Calculated properties

* Rb₄Fe₃F₁₂ (rubidium iron fluoride) [C2/m, No. 12]: r²SCAN+U ΔHf -2.9 eV atom⁻¹
* CrTiSiC₃ [P3m1, No. 156]: PBEsol ΔHf 0.1 eV atom⁻¹
* PbCdSe₂ (lead cadmium selenide) [Amm2, No. 38]: rev-vdW-DF2 ΔHf -0.4 eV atom⁻¹
* intermetallic MgRhPdZn [F4̄3m, No. 216]: r²SCAN ΔHf -0.6 eV atom⁻¹
* NiPt3Ge2 [Ibam]: r²SCAN ΔHf -0.3 eV atom⁻¹
* LiAc2MoO6 [P21/c]: r²SCAN+U ΔHf -3.0 eV atom⁻¹
* Ga₃AlBN₅ [R3m, No. 160]: PET-MAD-S 1.6 (machine-learned potential) ΔHf -0.8 eV atom⁻¹
* intermetallic Y₂Cr₂In [Cmmm, No. 65]: HSE06 ΔHf 0.6 eV atom⁻¹
* Rb(H₂SeO₃)(HSeO₃) [P2₁2₁2₁, No. 19]: PBE ΔHf -1.1 eV atom⁻¹
* GaAlPN [P3m1]: RPA@r²SCAN ΔHf -0.5 eV atom⁻¹
* Ag₂ScInS₄ (silver scandium indium sulfide) [P222₁, No. 17]: LDA (remark: doubtful: it includes the strain energy of another functional's geometry) ΔHf -0.8 eV atom⁻¹
* Ba₆O₅F [C2/m, No. 12]: r²SCAN+D3(BJ) ΔHf -2.9 eV atom⁻¹